DFT results

Q: What does DFT (r2SCAN) give for tetragonal MnCo2Ga3 in P4/mmm ((110)-plane biaxial strain: -3.6%, cell clamped out of plane)?
A: The average DOS within approximately ±0.2 eV of the Fermi level is 0.353 states/eV per atom, the spin polarization ratio near the Fermi energy is -11.73 %, the maximum site-projected spin moment is 2.921 μB, the E_strain is 36.08 meV atom⁻¹ and the average of the two in-plane principal stresses (tension taken as positive) is -14.41 GPa.

Task: estimate the DFT (r2SCAN) result for tetragonal Y3Ta2N6 in I4/mmm.
Answer: tantalum electric field gradient (V_zz) 39.9 ×10²¹ V/m², Ta quadrupolar asymmetry parameter η_Q 0.00, Ta quadrupolar coupling constant C_Q (absolute value) 3062 MHz and max. NQR freq. (Ta) 656 MHz

Q: What does BEEF-vdW give for PtNi in R-3m (spins alternating (11-20) planes) (remark: doubtful: it includes the strain energy of another functional's geometry)?
A: The total energy relative to the FM-initialised calculation is 72.10 meV per Ni atom.

Q: What does DFT (r2SCAN) give for tetragonal CaPt2Ge2 in P4/nmm?
A: The elastic stiffness constant C11 is 160 GPa, the elastic stiffness constant C12 is 72.6 GPa, the elastic stiffness constant C13 is 112 GPa, the elastic stiffness constant C33 is 174 GPa, the elastic stiffness constant C44 is 34.8 GPa and the elastic stiffness constant C66 is 0.1 GPa.

Q: What does r²SCAN+rVV10 give for monoclinic BiInS3 in P2_1/m (temperature: 300 K)?
A: The a-axis lattice thermal conductivity of a single 100 nm grain is 0.89 W m⁻¹ K⁻¹, the phonon thermal conductivity in the b direction inside one 100 nm grain is 2.0 W m⁻¹ K⁻¹ and the lattice thermal conductivity along the c axis within a single 100 nm grain is 1.1 W m⁻¹ K⁻¹.

Task: estimate the DFT (r2SCAN) result for PbEuTeO6 in P312.
Answer: calculated band gap E_g 0.00 eV

Q: What does DFT (PBEsol) give for orthorhombic CrAu5 in Cmmm ((001)-plane biaxial strain: -2.25%, cell clamped out of plane)?
A: The average DOS within approximately ±0.4 eV of the Fermi level is 0.411 states/eV per atom, the maximum zone-centre phonon frequency ω_max of the modelled cell is 213.5 1/cm, the maximum site-projected spin moment is 3.589 μB, the E_strain is 19.12 meV atom⁻¹ and the average of the two in-plane principal stresses (tension taken as positive) is -8.820 GPa.

Q: What does DFT (r2SCAN) give for the (100) face of orthorhombic Li5NBr2 in Immm (Li5NBr2 termination above Li5NBr2)?
A: The energy of occupied surface states above the valence band maximum is 0.55 eV, the energy separation of unfilled surface states below the conduction-band bottom is 0.22 eV and the average surface stress (f_xx + f_yy)/2 (positive in tension) is 0.3 N/m.

Q: What does r²SCAN with HSE06 band edges give for an interstitial hydrogen atom (H(i)) in monoclinic Bi3InMo2O12 in C2/c?
A: The PL band width W(300 K) for hole capture by the 0 state is 0.63 eV.

Task: estimate the PET-MAD-S 1.6+D3(BJ) (machine-learned potential) result for orthorhombic Au2CdSiSe2Te2 in Fmm2 (remark: without LO-TO splitting).
Answer: highest Γ-point phonon frequency 363 1/cm

Task: estimate the DFT (r2SCAN) result for neutral cobalt on the iron site (Co(Fe)) in tetragonal FeCoPd2 in I4/mmm (supercell of 32 atoms).
Answer: average DOS within approximately ±0.4 eV of the Fermi level 0.572 states/eV per atom, spin polarization ratio near the Fermi energy -55.53 %, net magnetic moment of the simulation cell (spin only) 46.43 μB and maximum site-projected spin moment 3.380 μB

Q: What does DFT (r2SCAN) give for tetragonal PdCuZn2 in P4/mmm?
A: The shortest Cu–Zn bond length is 2.54 Å and the shortest Pd–Zn bond length is 2.62 Å.

Q: What does DFT (r2SCAN) give for hexagonal LaNi3Pt2 in P6/mmm?
A: The lanthanum electric field gradient (V_zz) is 16.9 ×10²¹ V/m², the La quadrupolar asymmetry parameter η_Q is 0.00, the La quadrupolar coupling constant C_Q (absolute value) is 84.1 MHz, the max. NQR freq. (La) is 18.0 MHz, the nickel electric field gradient (V_zz) is 1.68 ×10²¹ V/m² and the Ni quadrupolar asymmetry parameter η_Q is 0.65.

Q: What does r²SCAN+U+rVV10 give for orthorhombic K5TiCl8 in Cmmm?
A: The m_e* along c is 21 m0, the electron effective mass along the b axis is 28 m0 and the electron effective mass along a is 36 m0.

Task: estimate the DFT (r2SCAN) result for Ba2Cu(BO3)2 in C2/m.
Answer: distance to the convex hull 6 meV atom⁻¹, cohesive energy 5.99 eV/atom and crystallographic density D_x 5.04 g/cc

Task: estimate the r²SCAN+rVV10 result for monoclinic NiSnSe4 in C2/m.
Answer: imaginary part of the dielectric constant due to interband transitions at 0.5 eV 8.8, imaginary part of the dielectric constant due to interband transitions at 0.75 eV 18, imaginary part of the dielectric constant due to interband transitions at 1 eV 24, imaginary part of the dielectric constant due to interband transitions at 1.25 eV 25, imaginary part of the dielectric constant due to interband transitions at 1.5 eV 24 and imaginary part of the dielectric constant due to interband transitions at 2 eV 16

Q: What does hybrid DFT (HSE06) give for monoclinic KAgYBr5 in C2/c?
A: The calculated E_g^dir is 4.36 eV and the calculated band gap with SOC is 4.32 eV.

Q: What does DFT (r2SCAN) give for tetragonal Li4DyAl8 in I4/mmm?
A: The ΔH_f is -0.20 eV/atom.

Task: estimate the DFT (r2SCAN) result for tetragonal DyYN2 in P4/mmm (remark: 4f levels left out).
Answer: calculated band gap E_g 0.47 eV

Q: What does DFT (r2SCAN) give for trigonal CsK2I3 in P-3m1?
A: The calculated smallest valence-to-conduction band gap at the same k-point is 4.458 eV.

Task: estimate the r²SCAN + SOC result for monoclinic CrAu8Ga2 in C2/m.
Answer: magneto-crystalline anisotropy energy density K_MCA 0.18 MJ/m³, magnetocrystalline energy 0.22 meV per magnetic atom, anisotropy field 1.8 T, hardness parameter κ 1.86, theoretical (BH)_max 13 kJ/m³ and spin magnetization μ₀M 0.26 T

Task: estimate the r²SCAN shifted to the HSE06 gap result for monoclinic CuSc2B4O10 in P2_1/c.
Answer: direct absorption onset at α = 1 μm⁻¹ 4.19 eV, calculated absorption onset energy minus bandgap 0.06 eV, direct absorption onset at α = 10 μm⁻¹ 5.36 eV, direct-transition absorption coefficient α(589 nm) 0.00 per μm and ideal solar conversion efficiency of a 0.5 micron thick PV cell without phonon-assisted absorption 0.0 %

Q: What does DFT (r2SCAN) give for hexagonal VCrB4 in P6/mmm?
A: The bulk modulus K is 255 GPa.

Task: estimate the DFT (r2SCAN) result for Y4RuBi in C2/c.
Answer: slope of ln(magnetic moment) vs. ln(volume) 3.35 and K 46.6 GPa

Q: What does DFT (r2SCAN) give for rhombohedral Rb3Ru2O6 in R3?
A: The m_e* (DOS) is 24 m0, the effective density of states for electrons at T = 300 K is 2.9e+21 cm^-3, the energy of the next same-spin conduction band above the lowest conduction band is 0.00 eV, the hole mass is 17 m0, the valence band DOS mass is 15 m0 and the N_V (300 K) is 1.4e+21 cm^-3.

Task: estimate the DFT (PBEsol) result for CaHe2SnF6 in Fm-3m.
Answer: cell volume per atom 15.0 A^3/atom

Q: What does DFT (r2SCAN) give for orthorhombic Th(SeO3)2 in Pna2_1?
A: The thorium electric field gradient (V_zz) is -21.9 ×10²¹ V/m², the Th quadrupolar asymmetry parameter η_Q is 0.63, the Th quadrupolar coupling constant C_Q (absolute value) is 1644 MHz and the max. NQR freq. (Th) is 462 MHz.

Task: estimate the r²SCAN+rVV10 result for C8H24La2O20P4 in P-1.
Answer: lanthanum electric field gradient (V_zz) -7.01 ×10²¹ V/m², La quadrupolar asymmetry parameter η_Q 0.40, La quadrupolar coupling constant C_Q (absolute value) 34.9 MHz and max. NQR freq. (La) 7.36 MHz

Q: What does GW (G₀W₀@r²SCAN) give for monoclinic Ca5P8 in C2/m?
A: The calculated band gap E_g is 2.17 eV.

Q: What does DFT (r2SCAN) give for orthorhombic Ca2In2O5 in Pnma?
A: The elastic stiffness constant C11 is 214 GPa, the elastic stiffness constant C12 is 84.3 GPa, the elastic stiffness constant C13 is 86.6 GPa, the elastic stiffness constant C22 is 153 GPa, the elastic stiffness constant C23 is 62.5 GPa and the elastic stiffness constant C33 is 163 GPa.

Q: What does hybrid DFT (HSE06) give for NaBiWTeO8 in I-4?
A: The calculated E_g^dir is 4.37 eV, the calculated band gap with SOC is 3.95 eV and the calculated E_g^dir (with SOC) is 4.09 eV.

Q: What does DFT (r2SCAN) give for TaW in Cm?
A: The superconducting critical temperature T_c at μ* = 0.10 is 0.28 K and the superconducting critical temperature T_c at μ* = 0.16 is 0.00 K.